B$_{7}$Mg (space group #74) / DFT-r2SCAN / calculated min. direct gap 2.02 eV
Sn$_{2}$Ta (space group #70) / DFT-r2SCAN / Ta 5d contribution to N(E$_{F}$) in states per eV per Ta atom 0.76 / Sn 5s contribution to N(E$_{F}$) in states per eV per Sn atom 0.029 / Sn 5p contribution to N(E$_{F}$) in states per eV per Sn atom 0.33